Computed values

Task: estimate the rev-vdW-DF2 result for PtSn₄ (space group Ccce).
Answer: conventional cell volume (20 atoms) 509.8 Å³

Q: What does PBE give for ordered CdSe₀.₅Te₀.₅ (space group P-4m2)?
A: The unit cell volume (4 atoms) is 133.5 Å³.

Task: estimate the r2SCAN result for BiNi₄Sb₃ (space group P-6m2).
Answer: volume of the conventional unit cell (8 atoms) 141.3 Å³ and volume per atom 17.66 Å³

Q: What does r2SCAN+rVV10 give for Ba₃Cu₃KP₃ (space group R3m)?
A: The unit cell volume (hexagonal axes) is 810.0 Å³ and the number of atoms in the cell is 30.